Computed values

r2SCAN+rVV10 run on K1 La1 Se4 Si1 (P21, no. 4) finished: cell volume = 403.3 Å³, number of formula units Z = 2
HSE06 run on Be4 Hg2 S3 Se3 (P3m1, no. 156) finished: cell volume = 230.7 Å³, number of formula units Z = 1
PBE run on Al9 Ba1 Co2 (P6/mmm, no. 191) finished: cell volume = 215.6 Å³, number of formula units Z = 1, volume per atom = 17.97 Å³
r²SCAN run on As1 In6 P2 Sb3 (P3m1, no. 156) finished: cell volume (12 atoms) = 369.9 Å³
PET-OMAD-S (machine-learned potential) run on Mo5 Nb1 (Cmmm, no. 65) finished: cell volume (12 atoms) = 187.8 Å³
PBEsol run on rock salt zirconium(IV) carbide (Fm-3m, no. 225) finished: cell volume (Z = 4) = 101.4 Å³
r²SCAN run on As2 Na4 O3 Si2 (R32, no. 155) finished: cell volume (hexagonal axes) = 603.9 Å³, number of atoms in the cell = 33
PBE run on NdOCl (Cmme) finished: cell volume (Z = 4) = 223.5 Å³
PET-MAD-S 1.6 (machine-learned potential) run on Ag1 As2 Ba1 Cu1 (P4/nmm, no. 129) finished: cell volume (10 atoms) = 213.3 Å³, volume per atom = 21.33 Å³
PBEsol run on Ga2Al2PSb3 (Fmm2) finished: cell volume (32 atoms) = 845.4 Å³
r2SCAN+U run on Mn3 O25 P6 Si2 (P-31c, no. 163) finished: cell volume = 913.0 Å³, number of formula units Z = 2
PBEsol run on C4 Cr2 Mo1 Si1 (P3m1, no. 156) finished: cell volume (Z = 1) = 87.70 Å³